{"compound": "AgCuAl2Te4", "space_group": "I-42m, #121", "system": "temperature: 300", "method": "DFT (r2SCAN)", "lattice thermal conductivity along the c axis at 300 K (BTE, r2SCAN) [W/mK]": 3.01}
{"compound": "Mg7CdO8", "space_group": "R-3m", "system": "temperature: 300", "method": "DFT (r2SCAN)", "lattice thermal conductivity along the c axis at 300 K (BTE, r2SCAN) [W/mK]": 8.59}